Computed values

r2SCAN with independent particles and HSE06's gap gives monoclinic In2O7Ti2 (space group C2/m) (gap: HSE06, wavelength: 589, thickness: 500) a difference in optical absorption threshold between polarizations of 0.14 eV, an α(589 nm) of 0.00 per μm, a maximum theoretical power conversion efficiency (PCE) of a solar absorber layer 500 nm thick of 0.0 %, an ion-clamped dielectric constant within the independent-particle approximation (IPA) of 3.90 and an Abbe no. of 29.5.
r2SCAN with independent particles and HSE06's gap predicts that trigonal ClCu4Ge2HI4 (space group P-3m1) has a difference in optical absorption threshold between polarizations of 1.59 eV, an ion-clamped dielectric constant within the independent-particle approximation (IPA) of 6.19, a maximum theoretical power conversion efficiency (PCE) of a solar absorber layer 500 nm thick of 32.0 % and an α(589 nm) of 3.78 per μm.
r2SCAN with independent particles and HSE06's gap gives tetragonal AlFO3Sr2 (space group P4/nmm) (gap: HSE06, wavelength: 589, thickness: 500) a difference in optical absorption threshold between polarizations of 0.67 eV, an α(589 nm) of 0.00 per μm, a maximum theoretical power conversion efficiency (PCE) of a solar absorber layer 500 nm thick of 0.0 %, an ion-clamped dielectric constant within the independent-particle approximation (IPA) of 3.00 and an Abbe no. of 59.9.